{"formula": "Cu2Pb3Se3Te2", "sg": "#166", "xc": "DFT-PBEsol", "cell volume V (hexagonal axes) [Å³]": 732.1, "number of atoms in the cell": 30}
{"formula": "CuInO2", "sg": "R3m", "xc": "DFT-PBEsol", "cell volume V (hexagonal axes, Z = 3) [Å³]": 161.4, "volume per atom [Å³]": 13.45}